ZrCoGe (Pnma) by GGA-PBEsol => volume of the conventional unit cell (Z = 4) 180.5 Å³, volume per atom 15.05 Å³
monoclinic CaBiO2Br (#11) by r²SCAN => volume of the unit cell 210.8 Å³, number of formula units Z 2
trigonal HfSnS4 (#164) by r²SCAN+rVV10 => volume of the conventional unit cell (6 atoms) 135.7 Å³
tetragonal AlIn2GaAs4 (#111) by r²SCAN => unit cell volume 204.0 Å³, number of formula units Z 1
CrCl2 (Pnnm) by r²SCAN+U+rVV10 => unit cell volume (Z = 2) 134.6 Å³
trigonal TaWN (#156) by PET-OMAD-S (machine-learned potential) => unit cell volume 37.71 Å³, number of formula units Z 1, volume per atom 12.57 Å³
orthorhombic Rh2CuNiAl2 (#42) by r²SCAN => volume of the conventional unit cell 367.4 Å³, number of atoms in the cell 24
rhombohedral Sc4YAl3N8 (#160) by N12 => volume of the conventional unit cell (hexagonal axes, Z = 3) 493.8 Å³
UB2O6 (C2) by r²SCAN+rVV10 => cell volume V (18 atoms) 225.0 Å³
hexagonal Ba2AgAuAs2 (#187) by GGA-PBEsol => unit-cell volume 159.6 Å³, number of formula units Z 1, volume per atom 26.60 Å³
Ga3AlAs4 (P3m1) by optB86b-vdW => unit cell volume 185.9 Å³, number of atoms in the cell 8, volume per atom 23.24 Å³
SrCaMgP2 (Cmc21) by PET-MAD-S 1.6 (machine-learned potential) => cell volume 498.0 Å³, number of formula units Z 4
tetragonal Y2RuAu (#123) by r²SCAN => unit cell volume (4 atoms) 84.88 Å³, volume per atom 21.22 Å³
monoclinic RbSnGeSiP3 (#12) by r²SCAN+rVV10 => unit cell volume (28 atoms) 724.6 Å³
tetragonal Ta3Ti3In2 (#107) by SOGGA => unit cell volume 285.4 Å³, number of atoms in the cell 16, volume per atom 17.84 Å³
LaLu7Ta8O32 (C2) by r²SCANh => unit cell volume (96 atoms) 1161 Å³